First-principles data

At the derived from diffusion Monte Carlo on cohesion (with LDA's fixed nodes) and from the RPA on formation and cohesion (on r²SCAN's orbitals) level, Al2CS [R-3m] shows a shortfall of the RPA's cohesive energy of 0.26 eV per atom.
According to derived from diffusion Monte Carlo on cohesion (with LDA's fixed nodes) and from the RPA on formation and cohesion (on r²SCAN's orbitals), Mg2SeS [R3m, No. 160] has a shortfall of the RPA's cohesive energy of 0.17 eV per atom.
At the derived from diffusion Monte Carlo on cohesion (with LDA's fixed nodes) and from the RPA on formation and cohesion (on r²SCAN's orbitals) level, γ-barium aluminum pentafluoride shows a shortfall of the RPA's cohesive energy of 0.31 eV per atom.